O6 Pb2 Ru1 Zr1 in I4mm by MACE-MPA-0 (machine-learned potential) → cell volume V 277.0 Å³, number of formula units Z 2, volume per atom 13.85 Å³
CrO2 (chromium dioxide) in Pnma by DFT-r2SCAN → cell volume V (12 atoms) 124.0 Å³, volume per atom 10.33 Å³
Se1 Ta1 Te1 in Cm by r2SCAN+rVV10 → cell volume V 445.7 Å³, number of formula units Z 6
Ag4 Cs1 K1 Rb2 Se4 in C2/m by DFT-r2SCAN → cell volume V 720.0 Å³, number of formula units Z 2
AuPdCuSn in I-4m2 by DFT (LDA) → cell volume V (8 atoms) 124.5 Å³, volume per atom 15.56 Å³
Al1 Ca5 Ga2 in I4/mcm by DFT-r2SCAN → cell volume V (Z = 4) 956.5 Å³
YSc3InN5 in Imm2 by DFT-PBEsol → cell volume V 242.5 Å³, number of formula units Z 2, volume per atom 12.13 Å³
MgPtPdSi in Pmmm by SCAN → cell volume V (4 atoms) 56.30 Å³
Gd1 Ni2 in Fd-3m by DFT-r2SCAN → cell volume V 364.8 Å³, number of formula units Z 8
perovskite potassium nickel trifluoride by r2SCAN+D4 → cell volume V 64.00 Å³, number of atoms in the cell 5
Bi2 Mn6 Ni1 in P-62m by HISS → cell volume V 184.8 Å³, number of formula units Z 1, volume per atom 20.53 Å³
Al1 O3 Sb1 in Cm by DFT-r2SCAN → cell volume V 118.9 Å³, number of atoms in the cell 10, volume per atom 11.89 Å³
Au1 Rh4 Ti3 in R-3m by DFT-r2SCAN → cell volume V (hexagonal axes) 356.3 Å³, number of formula units Z 3, volume per atom 14.85 Å³
rhombohedral silver tantalate in R3c by vdW-DF-cx → cell volume V (hexagonal axes) 361.5 Å³, number of atoms in the cell 30
Cd3 P4 Sb4 Zn1 in P1 by DFT-PBEsol → cell volume V 295.8 Å³, number of formula units Z 1, volume per atom 24.65 Å³
Ba2 O5 Pb1 Zr1 in Imm2 by DFT-HSE06 → cell volume V 333.9 Å³, number of atoms in the cell 18
Ca2 N4 Th1 in C2/m by DFT-PBEsol → cell volume V (Z = 2) 204.7 Å³
AlBNP in P3m1 by DFT-PBEsol → cell volume V 45.74 Å³, number of atoms in the cell 4
MgSnO3 (magnesium metastannate) in C2/m by DFT-PBEsol → cell volume V (20 atoms) 246.4 Å³
TiSi (titanium monosilicide) in Cmmm by DFT-PBEsol → cell volume V (Z = 2) 56.45 Å³
Al2 In1 Sb4 Sc1 in I-4 by HISS → cell volume V 512.7 Å³, number of atoms in the cell 16
P1 Pd1 Sc1 in Pnma by DFT-r2SCAN → cell volume V (12 atoms) 189.2 Å³
K3CrO4 (potassium hypochromate) in I-42m by r2SCAN+U → cell volume V (16 atoms) 290.9 Å³
Ga3NAs2 in Imm2 by PET-MAD-S 1.6 (machine-learned potential) → cell volume V (Z = 2) 219.8 Å³
Fe4Co8AlSi3 in R-3m by DFT-r2SCAN → cell volume V (hexagonal axes, 48 atoms) 530.9 Å³
F1 O3 Te1 Tl1 in P2_1/m by DFT-r2SCAN → cell volume V (Z = 2) 205.1 Å³
Bi1 Dy3 O3 in P-1 by DFT-r2SCAN → cell volume V (42 atoms) 874.9 Å³, volume per atom 20.83 Å³
hcp titanium by DFT-PBEsol → cell volume V 33.39 Å³, number of atoms in the cell 2
Bi2 In4 P1 Sb1 in I-4 by DFT-r2SCAN → cell volume V 544.9 Å³, number of atoms in the cell 16, volume per atom 34.05 Å³
type-V clathrate Si in P63/mmc by DFT-r2SCAN → cell volume V 1583 Å³, number of atoms in the cell 68, volume per atom 23.28 Å³
CsYbGeS3 in Cmcm by r2SCAN+rVV10 → cell volume V 682.8 Å³, number of formula units Z 4, volume per atom 28.45 Å³
KFeF3 (potassium iron(II) fluoride) in Pm-3m by SevenNet-0 (machine-learned potential) (remark: not the ground state) → cell volume V (5 atoms) 72.80 Å³